SrCdO2 (space group P4/mmm) by SevenNet-l3i5 (machine-learned potential) → cell volume V 64.94 Å³, number of atoms in the cell 4
Li2ZnSnTe4 (space group I-4) by r2SCAN+rVV10 → cell volume V 494.9 Å³, number of formula units Z 2, volume per atom 30.93 Å³
BeGeNb₂ (space group P2₁/m) by r2SCAN meta-GGA → cell volume V 117.7 Å³, number of formula units Z 2
CaO₃Zr (space group R3̄) by r2SCAN meta-GGA → cell volume V (hexagonal axes, Z = 6) 409.8 Å³
LiFeP (space group P4/nmm) by DFT (PBEsol) → cell volume V (6 atoms) 77.53 Å³, volume per atom 12.92 Å³
CuNiO₂ (space group C2/m) by MACE-MPA-0 (machine-learned potential) → cell volume V (8 atoms) 79.79 Å³
AuMnTe₄ (space group P2/m) by r2SCAN+rVV10 → cell volume V 166.1 Å³, number of atoms in the cell 6, volume per atom 27.68 Å³
In₄Pd (space group P4/nbm) by r2SCAN meta-GGA (remark: doubtful) → cell volume V 247.8 Å³, number of formula units Z 2, volume per atom 24.78 Å³
AgAl₃P₂Te₂ (space group P4̄m2) by r2SCAN+rVV10 → cell volume V 199.6 Å³, number of formula units Z 1
KAgCl2 (space group P4/mmm) by vdW-DF → cell volume V 113.4 Å³, number of atoms in the cell 4
AsCa₃I₃ (space group Pm3̄m) by r2SCAN meta-GGA → cell volume V 242.3 Å³, number of formula units Z 1
full-Heusler GeLiPd₂ by r2SCAN meta-GGA → cell volume V (16 atoms) 218.9 Å³
FLi by PET-MAD-S 1.6 (machine-learned potential) → cell volume V 64.26 Å³, number of atoms in the cell 8, volume per atom 8.032 Å³
CoMn₃Pb₄Y₂ (space group P4̄m2) by DFT (PBEsol) (remark: not the ground state; doubtful: two programs disagree under PBEsol) → cell volume V 210.3 Å³, number of formula units Z 1
Mg₂O₅Zn₃ (space group R3m) by SevenNet-0 (machine-learned potential) → cell volume V (hexagonal axes, 30 atoms) 371.0 Å³
MgAlFe2Ni4C2 (space group I4/mmm) by r2SCAN meta-GGA → cell volume V 209.3 Å³, number of atoms in the cell 20, volume per atom 10.47 Å³